{"formula": "Sc3CrO6", "sg": "R-3", "xc": "r2SCANh", "remark": "in its own antiferromagnetic order", "magnetic moment [μB per atom]": 0.00}